{"compound": "InAlSb2", "space_group": "No. 156", "system": "-2.25% biaxial strain in the (0001) plane", "method": "N12", "strain energy per atom [meV per atom]": 11.11, "average in-plane stress (tensile positive) [GPa]": -2.562}
{"compound": "Zn7S5SeTe", "space_group": "No. 160", "system": "+1% uniaxial strain along [0001]", "method": "Stillinger-Weber (force field)", "strain energy per atom [meV per atom]": 0.623, "σ_uniaxial (tensile > 0) [GPa]": 0.909}
{"compound": "NaLaTi2O6", "space_group": "No. 123", "system": "-1.6% uniaxial strain along [110]", "method": "DFT (PBEsol)", "strain energy per atom [meV per atom]": 2.449, "σ_uniaxial (tensile > 0) [GPa]": -4.228}
{"compound": "InAu2Sb", "space_group": "No. 123", "system": "+0.5% uniaxial strain along [100]", "method": "DFT-LDA", "remark": "doubtful: the k-mesh, or the interpolation on it, may be too coarse", "strain energy per atom [meV per atom]": 0.062, "σ_uniaxial (tensile > 0) [GPa]": 0.047}
{"compound": "Ge6SSeTe4", "space_group": "P3m1", "system": "-1% biaxial strain in the (0001) plane", "method": "r²SCAN+rVV10", "strain energy per atom [meV per atom]": 1.595, "average in-plane stress (tensile positive) [GPa]": -1.014}
{"compound": "RbKSrCr2O8", "space_group": "No. 160", "system": "+4.5% biaxial strain in the (0001) plane, other dimensions held", "method": "DFT (r2SCAN)", "strain energy per atom [meV per atom]": 16.72, "average in-plane stress (tensile positive) [GPa]": 3.429}
{"compound": "K3In2Br5", "space_group": "No. 139", "system": "+3.38% shear strain between [110] and [001]", "method": "r²SCAN+SOC", "strain energy per atom [meV per atom]": 0.452, "τ [GPa]": 0.119}
{"compound": "Zr2TiPtS8", "space_group": "P2/m", "system": "+3.6% uniaxial strain along [010]", "method": "r²SCAN+D3(BJ)", "strain energy per atom [meV per atom]": 11.63, "σ_uniaxial (tensile > 0) [GPa]": 4.979}
{"compound": "In2C3N6", "space_group": "No. 12", "system": "+3% uniaxial strain along [100]", "method": "r²SCAN+D4", "strain energy per atom [meV per atom]": 1.910, "σ_uniaxial (tensile > 0) [GPa]": 1.712}
{"compound": "COTe", "space_group": "No. 160", "system": "-1% uniaxial strain along [11-20]", "method": "rVV10", "strain energy per atom [meV per atom]": 0.083, "σ_uniaxial (tensile > 0) [GPa]": -0.102}
{"compound": "SrHfO3", "space_group": "No. 63", "system": "+3% biaxial strain in the (010) plane", "method": "MACE-MPA-0 (machine-learned potential)", "strain energy per atom [meV per atom]": 22.32, "average in-plane stress (tensile positive) [GPa]": 8.392}
{"compound": "ZrSn2S3Se3", "space_group": "No. 156", "system": "+1% biaxial strain in the (0001) plane, other dimensions held", "method": "r²SCAN+D3(BJ)-ATM", "strain energy per atom [meV per atom]": 2.343, "average in-plane stress (tensile positive) [GPa]": 1.480}
{"compound": "Cu2SnTe3", "space_group": "No. 44", "system": "+0.8% biaxial strain in the (001) plane", "method": "hybrid DFT (HSE06)", "strain energy per atom [meV per atom]": 0.730, "average in-plane stress (tensile positive) [GPa]": 0.496}
{"compound": "BaSe2Mo2O11", "space_group": "No. 36", "system": "+2.25% biaxial strain in the (010) plane, other dimensions held", "method": "PET-MAD-S 1.6 (machine-learned potential)", "strain energy per atom [meV per atom]": 7.190, "average in-plane stress (tensile positive) [GPa]": 3.176}
{"compound": "Ge2N2O", "space_group": "No. 36", "system": "+1% uniaxial strain along [010]", "method": "PET-MAD-S 1.6 (machine-learned potential)", "strain energy per atom [meV per atom]": 0.600, "σ_uniaxial (tensile > 0) [GPa]": 1.410}
{"compound": "KHS", "space_group": "No. 11", "system": "+2.4% biaxial strain in the (001) plane, other dimensions held", "method": "DFT (r2SCAN)", "strain energy per atom [meV per atom]": 3.264, "average in-plane stress (tensile positive) [GPa]": 0.876}
{"compound": "GaAlP2", "space_group": "No. 156", "system": "+3% uniaxial strain along [11-20]", "method": "GFN1-xTB (tight binding)", "strain energy per atom [meV per atom]": 5.894, "σ_uniaxial (tensile > 0) [GPa]": 2.832}
{"compound": "Pt4NiCu3", "space_group": "No. 123", "system": "+3% uniaxial strain along [100], other dimensions held", "method": "EAM (force field)", "strain energy per atom [meV per atom]": 8.840, "σ_uniaxial (tensile > 0) [GPa]": 7.365}
{"compound": "Sb2O5", "space_group": "No. 43", "system": "+2% biaxial strain in the (001) plane", "method": "PET-OMAD-S (machine-learned potential)", "strain energy per atom [meV per atom]": 2.837, "average in-plane stress (tensile positive) [GPa]": 1.389}
{"compound": "Sc5SiSe4S", "space_group": "No. 12", "system": "-1% biaxial strain in the (001) plane", "method": "PET-OMAD-S (machine-learned potential)", "strain energy per atom [meV per atom]": 2.177, "average in-plane stress (tensile positive) [GPa]": -1.686}
{"compound": "PbSnSSe", "space_group": "No. 10", "system": "-1.6% biaxial strain in the (010) plane", "method": "hybrid DFT (HSE06)", "strain energy per atom [meV per atom]": 5.244, "average in-plane stress (tensile positive) [GPa]": -2.028}
{"compound": "C14 TiCr2", "space_group": "No. 194", "system": "-2.25% biaxial strain in the (10-10) plane", "method": "CHGNet 0.3.0 (machine-learned potential)", "strain energy per atom [meV per atom]": 8.148, "average in-plane stress (tensile positive) [GPa]": -4.671}
{"compound": "V6RuCo", "space_group": "No. 200", "system": "+0.5% uniaxial strain along [001]", "method": "PET-OMat-S (machine-learned potential)", "strain energy per atom [meV per atom]": 0.312, "σ_uniaxial (tensile > 0) [GPa]": 1.533}
{"compound": "Sc3Hf2AlRh6", "space_group": "No. 71", "system": "-2.4% biaxial strain in the (010) plane", "method": "MACE-MPA-0 (machine-learned potential)", "strain energy per atom [meV per atom]": 9.449, "average in-plane stress (tensile positive) [GPa]": -3.769}